Task: estimate the r2SCAN result for tetragonal ordered Si2.5Ge0.5C2 (space group I-4m2).
Answer: unit cell volume (20 atoms) 238.5 Å³

Task: estimate the PBEsol result for CaMgNbN3 (space group C2).
Answer: unit cell volume (Z = 4) 330.9 Å³ and volume per atom 13.79 Å³

Q: What does r2SCAN give for rhombohedral Hf4Co3Ir (space group R-3m)?
A: The unit cell volume (hexagonal axes) is 393.1 Å³, the number of atoms in the cell is 24 and the volume per atom is 16.38 Å³.

Task: estimate the PBE result for cubic CuAgO (space group F-43m).
Answer: unit cell volume (Z = 4) 166.8 Å³